CoGeSi [Pnma] (+1% uniaxial strain parallel to [010]) was studied in r2SCAN, where its lattice constant a equals 7.007 Å, its lattice constant b equals 3.812 Å, its lattice constant c equals 6.314 Å, its density equals 6.288 g/cm³, its mean distance to the nearest neighbour equals 2.312 Å and its shortest distance from Co to its first shell of neighbours equals 2.267 Å.